DFT results

TbPdIn (space group P-62m); a learned potential, quasi-harmonic to first order, at constant pressure, on a structure that the potential relaxed and DFT didn't; heat capacity at constant pressure at 300 K by a learned potential 74.4 J/(mol K)
AuCaAs (space group P-62m, no. 189); PET-OMAD, quasi-harmonic to first order, at constant pressure (on a structure that the potential relaxed and DFT didn't); heat capacity at constant pressure at 300 K by a learned potential 76.2 J/(mol K)